Simulation summary

* NiGe(101)/Ir$_{2}$P(111) stack: r²SCAN+rVV10 work of separation 3.14 J/m2, shortest distance across the interface 2.46 Å, V$_{CPD}$ -0.09 eV
* CoAl$_{2}$O$_{4}$(100)/Cu$_{2}$ZnGeSe$_{4}$(001) stack: r²SCAN+rVV10 work of separation 1.04 J/m2, shortest distance across the interface 1.89 Å, interface dipole (ID) 1.20 eV
* AgGaS$_{2}$(101)/MgO(100) stack: r²SCAN+rVV10 work of separation 0.662 J/m2, shortest distance across the interface 1.96 Å, interface dipole (ID) 2.67 eV
* Ca$_{3}$BiN(110)/La$_{2}$SiO$_{5}$(100) stack: r²SCAN+rVV10 work of separation 0.96 J/m2, shortest distance across the interface 2.27 Å, interface dipole (ID) 0.32 eV
* HfN(100)/Na(100) stack: r²SCAN+rVV10 work of separation 0.642 J/m2, shortest distance across the interface 2.60 Å, V$_{CPD}$ -0.551 eV
* LiTl(110)/Ag$_{2}$GeO$_{3}$(001) stack: r²SCAN+rVV10 (remark: this method failed a lab check: work of separation) work of separation 2.07 J/m2
* AgInS$_{2}$(103)/AgGaS$_{2}$(103) stack: r²SCAN+rVV10 work of separation 1.50 J/m2, minimum film–substrate interatomic distance 2.27 Å, interfacial dipole step Δ$_{dip}$ -0.57 eV
* cubic ZnS(110)/BaWO$_{4}$(001) stack: r²SCAN+rVV10 work of separation 0.42 J/m2, shortest distance across the interface 2.00 Å, interface dipole (ID) 1.25 eV
* I41md TaAs(103) on R-3m CdCN2(01-12), fit 2: r²SCAN+rVV10 (remark: this method failed a lab check: work of separation) work of separation 0.773 J/m2
* RuAl(100)/hexagonal Si$_{3}$N$_{4}$(10-10) stack: r²SCAN+rVV10 (remark: this method failed a lab check: work of separation) work of separation 3.71 J/m2
* F-43m CdSe(110) on C2/m SrBi2O4(100): r²SCAN+rVV10 work of separation 0.388 J/m2, shortest distance across the interface 2.39 Å, interface dipole (ID) 1.76 eV
* PbZrO$_{3}$(001)/MgGeAs$_{2}$(001) stack: r²SCAN+rVV10 work of separation 1.08 J/m2, shortest distance across the interface 1.99 Å, interface dipole (ID) -1.35 eV